We ran MACE-MPA-0 (machine-learned potential) on ScNbMnFe (P-43m) and found that its unit-cell volume (Z = 4) is 240.9 Å³.
When orthorhombic Cd4PdSr (Pmma, no. 51) is calculated with r2SCAN meta-GGA, the unit-cell volume (Z = 2) is 284.5 Å³.
When Sr2O(CO3) (Amm2) is calculated with DFT-LDA, the unit-cell volume is 198.4 Å³ and the number of atoms in the cell is 14.
When orthorhombic HfLiMg14 (Amm2, no. 38) is calculated with DFT (PBEsol), the unit-cell volume is 705.9 Å³ and the number of formula units Z is 2.